First-principles data

Calculations on PbGe3 in P3m1, No. 156 with PET-OMAD-S (machine-learned potential) yield a conventional cell volume (8 atoms) of 209.2 Å³. With r2SCAN+D3(BJ), we obtain for Hf4NbC2N3 in Cm a unit cell volume (20 atoms) of 233.3 Å³ and a volume per atom of 11.67 Å³. Calculations on TaNb2Mo4 in R3m with PET-OMAD-S (machine-learned potential) yield a unit cell volume (hexagonal axes) of 351.1 Å³ and a number of formula units Z of 3. With DFT (PBEsol), we obtain for Ta in Pm-3n a unit-cell volume (8 atoms) of 145.1 Å³ and a volume per atom of 18.14 Å³. With PET-OMAD-S (machine-learned potential), we obtain for ordered SrSe0.25Te0.75 in Cmmm, No. 65 a unit cell volume of 550.1 Å³, a number of atoms in the cell of 16 and a volume per atom of 34.38 Å³. Calculations on Ni7AlAs2 in I4/mmm with DFT (r2SCAN) yield a unit cell volume (Z = 2) of 245.6 Å³. With AM05, we obtain for CaC2-type KO2 a unit-cell volume (Z = 2) of 103.0 Å³ and a volume per atom of 17.16 Å³. With DFT-LDA, we obtain for β-ZrNCl a unit cell volume (hexagonal axes) of 297.7 Å³, a number of formula units Z of 6 and a volume per atom of 16.54 Å³. Calculations on inverse spinel CuFe2O4 in Imma, No. 74 with PBE0 yield a unit cell volume of 295.1 Å³ and a number of atoms in the cell of 28. Calculations on FePb4S2Te3 in I4mm, No. 107 with PET-OMat-S (machine-learned potential) yield a unit cell volume of 605.2 Å³ and a number of formula units Z of 2. With DFT (PBEsol), we obtain for LaHfPd2Ga2 in P-3m1, No. 164 a cell volume V of 117.5 Å³ and a number of formula units Z of 1. With DFT (PBEsol), we obtain for Ti2Si2CrC5 in P3m1, No. 156 a unit cell volume of 114.9 Å³ and a number of atoms in the cell of 10. With HISS, we obtain for TlScF6 in R-3, No. 148 a unit cell volume (hexagonal axes, Z = 3) of 424.5 Å³. With DFT (PBE), we obtain for Hf2TiMoN4 in P4mm a cell volume (8 atoms) of 87.30 Å³. Calculations on BiSc3Te2 in R-3m, No. 166 with r2SCAN+rVV10 yield a volume of the unit cell (hexagonal axes) of 466.9 Å³, a number of formula units Z of 3 and a volume per atom of 25.94 Å³. Calculations on MgHgS2 in I4_1/amd, No. 141 with MACE-MPA-0 (machine-learned potential) yield a volume of the unit cell of 329.0 Å³ and a number of formula units Z of 4. Calculations on VWN3 in Pca2_1, No. 29 with r2SCAN+rVV10 yield a volume of the conventional unit cell of 384.0 Å³ and a number of atoms in the cell of 40. With SevenNet-l3i5 (machine-learned potential), we obtain for KLaNb2Se6 in P4/mmm a unit cell volume of 269.7 Å³ and a number of formula units Z of 1. Calculations on CdBi4Sb4Se in R3m, No. 160 with SevenNet-l3i5 (machine-learned potential) yield a unit cell volume (hexagonal axes) of 1245 Å³, a number of formula units Z of 3 and a volume per atom of 41.50 Å³. Calculations on TbNi2Ge2 in I4/mmm, No. 139 with DFT (r2SCAN) yield a volume of the conventional unit cell of 159.2 Å³ and a number of formula units Z of 2. With DFT-LDA, we obtain for ZrPd2Au in I4/mmm, No. 139 a unit cell volume (8 atoms) of 127.3 Å³. Calculations on BiSbSe2Te in R3m with PET-OMat-S+D3(BJ) (machine-learned potential) yield a volume of the conventional unit cell (hexagonal axes, Z = 3) of 437.3 Å³. With PW91, we obtain for HfTiWC in P-6m2 a unit cell volume of 122.0 Å³ and a number of formula units Z of 2. Calculations on HfZrP in Pnma, No. 62 with DFT (r2SCAN) yield a volume of the unit cell (12 atoms) of 221.2 Å³.